GaCrO3 in R32 by r²SCAN -> net magnetic moment 0.00 μB/formula unit